Computed values

1. hexagonal CdS(11$\bar{2}$0)/CuInS$_{2}$(101) interface: r2SCAN+rVV10 (remark: this method missed its lab check) VBM of CdS relative to CuInS$_{2}$ -1.23 eV, CBM of CdS relative to CuInS$_{2}$ 0.02 eV; vs experimental value: the interface of CdS with CuInS2 (chalcopyrite): valence band offset 0.6 eV (in size, XPS)
2. tetragonal Ti$_{3}$Zn$_{5}$ in I4/mmm: r2SCAN meta-GGA nearest-neighbour Ti–Zn distance 2.68 Å, d$_{NN}$(Zn–Zn) 2.68 Å